Calculated properties

crystal; symmetry; functional; current weighted mean free path at 300 K [nm]; currents spin polarisation towards the majority [%]
La9In3N2; #164; GGA-PBEsol; 4.3; -3